With DFT (r2SCAN), we obtain for Sc6CrGa2 [P-62m, No. 189] a mean net atomic charge of Sc from Bader analysis of 1.23 e, a mean net atomic charge of Cr from Bader analysis of -2.85 e and a mean net atomic charge of Ga from Bader analysis of -2.26 e.
With DFT (r2SCAN), we obtain for Sc2HfPd3Ge3 [Amm2, No. 38] a germanium 4s occupation number per atom of 1.4, a centre of gravity of the occupied Ge 4s states with respect to the Fermi energy of -9.18 eV, a germanium 4p occupation number per atom of 3.2 and a centre of gravity of the occupied Ge 4p states with respect to the Fermi energy of -3.17 eV.
With r2SCAN+rVV10, we obtain for cubic Fe(110) with a rhombohedral Bi4Se3(0001) overlayer a work of separation of 2.07 J/m^2, a shortest nearest-neighbour distance across the interface of 2.33 Å and a CPD of 0.03 eV.
With r2SCAN with HSE06 band edges, we obtain for the point defect Al_{Ge} in potassium germyl [P2_1/m, No. 11] (equilibrated with the crystal's decomposition phases) a defect formation energy ΔHD,q (q = +1, EF = EV) of -0.57 eV, a defect formation energy ΔHD,q (q = 0, EF = EV) of 1.36 eV and a defect formation energy ΔHD,q (q = -1, EF = EV) of 3.49 eV.
Calculations on Zr4HfCrN6 [C2/m, No. 12] with DFT-PBEsol yield a total magnetic moment per atom of 0.1 μ_B/atom.
With r2SCAN+rVV10, we obtain for a K2Pb2Se3(20-1) slab [C2/c, No. 15] a surface formation energy of 0.3 J/m^2.
With DFT (r2SCAN), we obtain for Mn4FeNi5 [P2/m, No. 10] (remark: doubtful: the cells may be in different spin or electronic states, so their differences needn't come from the stated change) a total magnetic moment per atom of 1.6 μ_B/atom.
With DFT (r2SCAN), we obtain for an YPdAl2(001) slab [Cmcm, No. 63] (Al-terminated, with YPd beneath) a surface formation energy of 1.7 J/m^2.